First-principles data

* strontium gold aluminum silicide (SrAu4Al8Si) [No. 139]: r2SCAN meta-GGA mean Bader charge (Sr) 1.38 e, mean Bader charge (Au) -3.45 e, mean Bader charge (Al) 1.80 e, mean Bader charge (Si) -1.96 e
* RhBi2 intermetallic [No. 2]: r²SCAN+rVV10 mean Bader charge (Rh) -0.60 e, mean Bader charge (Bi) 0.30 e
* Fe3Co4Ir intermetallic [No. 123]: r2SCAN meta-GGA mean Bader charge (Fe) 0.36 e, mean Bader charge (Co) -0.02 e, mean Bader charge (Ir) -0.98 e
* CaLaCo4Si2 [P-6m2]: r2SCAN meta-GGA mean Bader charge (Ca) 1.38 e, mean Bader charge (La) 1.37 e, mean Bader charge (Co) -0.46 e, mean Bader charge (Si) -0.46 e
* CoVO4 [Cmcm]: r²SCAN+U mean Bader charge (Co) 1.60 e, mean Bader charge (V) 2.28 e, mean Bader charge (O) -0.97 e
* titanium ruthenium osmium silicide (TiRuOsSi) [No. 216]: r2SCAN meta-GGA mean Bader charge (Ti) 1.49 e, mean Bader charge (Ru) -0.72 e, mean Bader charge (Os) -1.28 e, mean Bader charge (Si) 0.51 e
* C30H30O4 [No. 2]: r²SCAN+rVV10 mean Bader charge (C) 0.08 e, mean Bader charge (H) 0.08 e, mean Bader charge (O) -1.20 e
* calcium zinc oxide (Ca2ZnO3) [No. 36]: r2SCAN meta-GGA mean Bader charge (Ca) 1.53 e, mean Bader charge (Zn) 1.24 e, mean Bader charge (O) -1.44 e
* Y3Ni4 [Cmcm]: r2SCAN meta-GGA mean Bader charge (Y) 1.49 e, mean Bader charge (Ni) -1.12 e
* La5Sc4 intermetallic [No. 139]: r2SCAN meta-GGA mean Bader charge (La) -0.02 e, mean Bader charge (Sc) 0.11 e
* aluminium selenite [No. 176]: r2SCAN meta-GGA mean Bader charge (Al) 2.61 e, mean Bader charge (Se) 2.16 e, mean Bader charge (O) -1.30 e
* SrAuF4 [I4/mcm]: r2SCAN meta-GGA mean Bader charge (Sr) 1.74 e, mean Bader charge (Au) 1.18 e, mean Bader charge (F) -0.73 e
* YMg2Pt2 [I4/mmm]: r2SCAN meta-GGA mean Bader charge (Y) 1.86 e, mean Bader charge (Mg) 1.52 e, mean Bader charge (Pt) -2.45 e
* tantalum nickel boride (Ta2NiB3) [No. 69]: r2SCAN meta-GGA mean Bader charge (Ta) 1.65 e, mean Bader charge (Ni) -0.97 e, mean Bader charge (B) -0.77 e
* Ca7Co4Sn13 intermetallic [No. 83]: r2SCAN meta-GGA mean Bader charge (Ca) 1.36 e, mean Bader charge (Co) -0.58 e, mean Bader charge (Sn) -0.55 e
* rhodium zinc germanide (Rh3Zn2Ge) [No. 164]: r2SCAN meta-GGA mean Bader charge (Rh) -0.50 e, mean Bader charge (Zn) 0.52 e, mean Bader charge (Ge) 0.45 e